Calculated properties

- NiSi2 on AlGaSb2(001): DFT-r2SCAN γ_int 0.85 J m-2
- BeGeAs2 in I-42d, temperature: 300, doping: 20: r²SCAN's bands with HSE06's correction to the gap (with spin-orbit coupling) calculated CBM − VBM energy difference with spin-orbit interaction (negative for overlap) 1.18 eV
- BaNb2O6 in Pbam, Mo on Nb's site: r²SCAN with HSE06 band edges number of unpaired spins in charge state +1 0.00, number of unpaired spins in charge state 0 1, number of unpaired spins in charge state -1 2
- Sc5IrZn4 in P4/mmm: DFT-r2SCAN Im ε_inter at ħω = 0.5 eV 15, Im ε_inter at ħω = 0.75 eV 7.2, Im ε_inter at ħω = 1 eV 7.7, Im ε_inter at ħω = 1.25 eV 13, Im ε_inter at ħω = 1.5 eV 20, Im ε_inter at ħω = 2 eV 15
- PdSnF6 in R-3m: G0W0+BSE spectral position of the lowest-energy bright exciton 4.157 eV
- tetragonal ZrH2(112)/hexagonal TaSi2(10-10) interface: r²SCAN+rVV10 separation work 3.58 J m-2, shortest interatomic distance across the interface 1.93 Å, contact potential difference Φ(ZrH2) − Φ(TaSi2) -0.820 eV
- LaInTe2 in R3m: r²SCAN+rVV10 valence-band hole effective mass within the ab plane 0.28 m_e, hole effective mass along c 0.24 m_e
- GeAsSe in Pnna, neutral point defect V_Ge, 4c site (0.25, 0, 0.23), under Ge-rich conditions: r²SCAN+rVV10 total magnetic moment change ΔM 0.0 Bohr magnetons
- MgCdSnSeS2 in Cm: AM05 (remark: doubtful) effective mass of electrons 0.26 m_e
- Si0.95Al0.05O0.522N0.969 glass: r²SCAN+rVV10 (remark: a learned potential made the glass) material density 2.871 g/cm3, modulus of elasticity 190 GPa, mean number of nearest neighbours around a cation 4.00, avg. bond length 1.717 Å, ΔE_form -1.64 eV per atom
- Ag2HfSiO5 in P2_12_12_1: DFT-r2SCAN enthalpy of formation -2.25 eV per atom
- cubic KCl(110)/hexagonal NaO(10-10) interface: r²SCAN+rVV10 separation work 1.00 J m-2, shortest interatomic distance across the interface 2.55 Å, interfacial dipole 0.0755 eV